Computed values

ScTaAl4 (F-43m); DFT (r2SCAN); cohesive energy including spin-orbit coupling: 4.71 eV/atom
ordered Hf0.25Ti0.75O2 (P-1); DFT (r2SCAN); cohesive energy including spin-orbit coupling: 6.95 eV/atom
C20H30N10P2PtS2 (P-1); r²SCAN+rVV10; cohesive energy including spin-orbit coupling: 4.51 eV/atom